Simulation summary

When a neutral Se vacancy in AgCd2AlSe4 [I-42m] (Se-rich) is calculated with r2SCAN+rVV10, the E_f (unrelaxed) is 4.15 eV and the total magnetic moment change ΔM is 0.0 Bohr magnetons.

We ran r²SCAN on a neutral Cu vacancy in FeRh4CuIn2 [P4/mmm] (Cu-rich) and found that its E_f (unrelaxed) is 1.52 eV and its total magnetic moment change ΔM is 0.3 Bohr magnetons.

When a neutral B vacancy (V_{B}) in rhombohedral Sr₆BiAl(BO₃)₆ [No. 148] (B-rich conditions) is calculated with r²SCAN, the E_f (unrelaxed) is 10.66 eV and the total magnetic moment change ΔM is 1 Bohr magnetons.